First-principles data

According to a test of r²SCAN's magnetic order (no splitting calculated), YCrS3 (Pnma) has an average altermagnetic spin splitting (HSE06) of 0.000 eV.